Calculated properties

Q: What does N12 give for a sheet of Co1 Pt1 Se4?
A: The WF is 5.18 eV.

Q: What does r²SCAN give for monoclinic Ca1 Cd2 O4 Rb2 (space group C2/m)?
A: The lattice vibrational free energy at 50 K is 40 meV/atom, the lattice vibrational free energy at 100 K is 36 meV/atom, the lattice vibrational free energy at 200 K is 19 meV/atom, the lattice vibrational free energy at 298 K is -8 meV/atom, the lattice vibrational free energy at 600 K is -133 meV/atom and the lattice vibrational free energy at 1000 K is -356 meV/atom.

Q: What does DFT-LDA give for rhombohedral Ni1 O6 Sc1 Si1 Y1 (space group R3) (remark: doubtful: it includes the strain energy of another functional's geometry)?
A: The mixing energy relative to NiY2SiO6 and NiSc2SiO6 in the R-3 structure is 6.137 meV/atom.

Q: What does r²SCAN give for K2NiF4-type Sr2RuO4?
A: The theoretical band-gap energy is 0.00 eV.

Q: What does r²SCAN+rVV10 give for cubic Na2S(111) on top of cubic InSb(111)A, fit 2?
A: The work of separation is 0.709 J m-2, the shortest nearest-neighbour distance across the interface is 2.73 Å and the dipole potential step across the interface is -1.82 eV.

Q: What does r²SCAN+rVV10 give for rhombohedral Ac1 I6 In2 Tl1 (space group R3)?
A: The thallium electric field gradient (Vzz) is 5.75 ×10²¹ V/m², the EFG asymmetry parameter η at the Tl site is 0.00, the actinium electric field gradient (Vzz) is 1.33 ×10²¹ V/m² and the EFG asymmetry parameter η at the Ac site is 0.00.

Q: What does r²SCAN give for monoclinic Li1 N2 O6 Tl1 (space group C2/c)?
A: The valence-band separation Ev1 − Ev2 is 0.05 eV.

Q: What does r²SCAN give for trigonal VSi3C3H2S2 (space group P3m1) (remark: the magnetic order is undecided)?
A: The largest atom-resolved magnetic moment is 0.71 Bohr magnetons, the spontaneous magnetization is 0.06 T, the absolute spin polarisation at the Fermi level is 12 % and the magnetic energy difference ΔE = E_other − EFM (lowest-energy other order) is 0.0 meV per magnetic atom.

Q: What does r²SCAN+rVV10 give for Ag2CdSiSe4 (space group I-42m)?
A: The Bader partial charge averaged over Ag sites is 0.33 e, the Bader partial charge averaged over Cd sites is 0.84 e, the Bader partial charge averaged over Si sites is 2.19 e and the Bader partial charge averaged over Se sites is -0.92 e.

Task: estimate the r²SCAN with spin–orbit coupling result for CsScH2As2O8 (space group P21/c).
Answer: valence-band spin-splitting energy 0.00 meV, valence-band spin-splitting strength αv 0.00 eV Å, CB spin splitting 0.00 meV and spin-splitting coefficient αCB 0.00 eV Å

Q: What does r²SCAN+rVV10 give for cubic ScPd3(111) on top of trigonal Ge2Sb2Te5(0001) (remark: this method failed a lab check: work of separation)?
A: The work of separation is 1.47 J m-2.

Task: estimate the r²SCAN+rVV10 result for C16H11Cl3O5 (space group P-1).
Answer: hole mass 2° off the a-axis 4.2 m0 and effective mass of holes at 3° to the b-axis 20 m0

Task: estimate the r²SCAN result for orthorhombic Cu3 La2 Pt1 (space group Fmmm).
Answer: bulk modulus B 84 GPa

Task: estimate the r²SCAN result for monoclinic S3 Sc1 Ti1 (space group C2/m).
Answer: N(EF) 0.27 per eV per atom

Task: estimate the r²SCAN+rVV10 and r²SCAN result for monoclinic Ga1 H8 N4 Na1 (space group P21/c).
Answer: wavenumber of the most intense infrared band 661 cm^-1, maximum IR mode intensity 229 km/mol, summed IR intensity ΣI_IR 2716 km/mol and highest polar LO phonon frequency 3555 cm^-1

Q: What does GGA-PBEsol give for monoclinic Mo1 Nb1 V8 (space group C2/m)?
A: The Debye temperature from elastic constants is 373.1 K.

Task: estimate the r²SCAN+rVV10 result for non-crystalline As0.41S0.59 (remark: a learned potential made the glass).
Answer: dens. 3.142 g/cm3, modulus of elasticity 14.546 GPa, mean coordination number 2.410, mean bond distance 2.286 Å and ΔEf -0.069 eV per atom

Q: What does r²SCAN+U give for CoMnTeO6 (space group P42nm) (at 600 K)?
A: The lattice thermal conductivity is 10 W/(m K), the lattice thermal conductivity κl in the absence of isotopic disorder is 10 W/(m K), the κph with boundary scattering for 100 nm grains is 7.1 W/(m K), the lattice contribution to the thermal diffusivity is 2.8 mm²/s, the isochoric heat capacity per unit volume is 3.64 MJ/(m³ K) and the anharmonic linewidth/frequency (heat-capacity-weighted, %) is 1.9.

Q: What does DD-RSH-CAM give for a bromine atom occupying a selenium lattice site (BrSe) in cubic Bi1 Rh1 Se1 (space group P213) (remark: further charges may be stable)?
A: The trap level Et − Ev (+1/0) is 0.50 eV and the donor ionization energy (+1/0) is 0.02 eV.

Task: estimate the GGA-PBEsol result for orthorhombic Co6 Ga5 Ge1 (space group Cmmm).
Answer: V/N 11.5 Å³ per atom

Q: What does HSE give for Re on W's site next to a vacancy of W in 2H-WSe2 (space group P63/mmc) (remark: another spin is within 0.1 eV)?
A: The total magnetization for charge state q = 0 is 1 Bohr magnetons and the total magnetization for charge state q = -1 is 2 Bohr magnetons.

Q: What does r²SCAN give for orthorhombic As2 Mn1 Mo1 (space group Pmn21)?
A: The magnetic moment per atom is 0.77 μ_B/atom.

Task: estimate the r²SCAN+rVV10 shifted to the HSE06 gap result for monoclinic Sc2 Te3 (space group C2/c).
Answer: theoretical energy difference ΔE (absorption onset minus band gap) 0.88 eV, lowest photon energy with direct absorption coefficient α_dir ≥ 10 μm⁻¹ 1.74 eV, optical absorption coefficient for vertical transitions at a wavelength of 589 nm 29 per μm and ideal solar conversion efficiency of a 0.5 micron thick PV cell without phonon-assisted absorption 7.1 %

Task: estimate the HSE result for V substituting for Cd in CdO (space group Fm-3m) (1 in 16) (remark: doubtful: the k-mesh, or the interpolation on it, may be too coarse).
Answer: total spin moment per cell 2.037 Bohr magnetons and maximum site-projected spin moment 1.953 Bohr magnetons